Computed values

r2SCAN predicts that V6Mo (R-3) (+3% biaxial strain in the (0001) plane, other dimensions held) (remark: without LO-TO splitting) has a top zone-centre optical mode of 225 cm^-1.